Simulation summary

[rev-vdW-DF2] Se4V (C2/c): volume of the unit cell = 908.4 Å³, number of formula units Z = 8, volume per atom = 22.71 Å³
[PET-OMAD-S (machine-learned potential)] Ag2InO5Ta (P4mm): volume of the unit cell = 128.3 Å³, number of atoms in the cell = 9
[r2SCAN+D4] Zr2PTe2 (R-3m): volume of the unit cell (hexagonal axes) = 381.8 Å³, number of formula units Z = 3
[GGA-PBE] ordered Ga0.625Al0.375N (Cm): volume of the unit cell = 362.7 Å³, number of atoms in the cell = 32
[GGA-PBEsol] Al2As3Ga (P3m1): volume of the unit cell = 275.8 Å³, number of atoms in the cell = 12
[r²SCAN] PdRh9Ti2 (P4/mmm): volume of the unit cell (12 atoms) = 167.6 Å³, volume per atom = 13.97 Å³
[PET-OMat-S+D3(BJ) (machine-learned potential)] S2Se2SnZr (Pm): volume of the unit cell (6 atoms) = 143.3 Å³
[PBE+D3(BJ)] SSe5Sn3 (Cm): volume of the unit cell (Z = 2) = 451.8 Å³
[r2SCAN+rVV10] B2F7NO (P1): volume of the unit cell = 126.6 Å³, number of atoms in the cell = 11
[HSE] Mg3V2O8 (Cmce): volume of the unit cell = 572.0 Å³, number of formula units Z = 4
[r²SCAN] BaCa3Rh (Pmma): volume of the unit cell = 383.9 Å³, number of formula units Z = 2
[r²SCAN] AlO2PS2 (P1): volume of the unit cell (6 atoms) = 115.6 Å³
[HSE] GeSiTa10 (C2/m): volume of the unit cell = 416.8 Å³, number of formula units Z = 2
[GGA-PBE] BiNbO4 (Pmn21): volume of the unit cell = 215.5 Å³, number of atoms in the cell = 12
[HSE] Ce2OS3 (Pn-3m): volume of the unit cell (Z = 2) = 247.3 Å³
[r²SCAN] LaMnNi4 (P6222): volume of the unit cell = 265.7 Å³, number of atoms in the cell = 18
[r²SCAN] CuGa5Zr (P4/mmm): volume of the unit cell (Z = 1) = 117.0 Å³, volume per atom = 16.71 Å³
[GGA-PBEsol] ordered Hf0.75Zr0.25O2 (I-42m): volume of the unit cell = 260.8 Å³, number of atoms in the cell = 24
[HSE] Pb4AsI5 (C2/m): volume of the unit cell (20 atoms) = 814.8 Å³
[rev-vdW-DF2] CdH6Pb2 (I4/mmm): volume of the unit cell (Z = 2) = 235.6 Å³, volume per atom = 13.09 Å³
[r2SCAN+rVV10] Na2Pb3PuS6 (C2/m): volume of the unit cell (Z = 2) = 585.1 Å³, volume per atom = 24.38 Å³
[GFN1-xTB (tight binding)] copper: volume of the unit cell = 55.90 Å³, number of atoms in the cell = 4
[r2SCAN+rVV10] MgO6SbTa (Pbcn): volume of the unit cell = 396.7 Å³, number of formula units Z = 4
[r2SCAN+U] PbV3O6(PO4) (Pna21): volume of the unit cell (60 atoms) = 879.0 Å³
[r²SCAN] Cd4PbS3Te2 (R3m): volume of the unit cell (hexagonal axes) = 934.2 Å³, number of formula units Z = 3
[PET-MAD-S 1.6+D3(BJ) (machine-learned potential)] AsS6SbSc2 (Pm): volume of the unit cell (10 atoms) = 223.0 Å³, volume per atom = 22.30 Å³
[PET-OMAD-S (machine-learned potential)] Al3As2P (Imm2): volume of the unit cell (12 atoms) = 264.3 Å³
[MACE-MPA-0 (machine-learned potential)] PtSr2Zn (P21/m): volume of the unit cell (8 atoms) = 232.4 Å³
[BEEF-vdW] Rh2Sm (Fd-3m): volume of the unit cell = 447.8 Å³, number of atoms in the cell = 24
[r²SCAN] ordered Ga0.5Al0.5As (P3m1): volume of the unit cell = 91.35 Å³, number of atoms in the cell = 4
[MACE-MPA-0 (machine-learned potential)] CrMoO8Sr2 (I-4m2): volume of the unit cell (24 atoms) = 406.6 Å³
[r²SCAN] LaPdAuSn2 (P21/m): volume of the unit cell (10 atoms) = 234.5 Å³, volume per atom = 23.45 Å³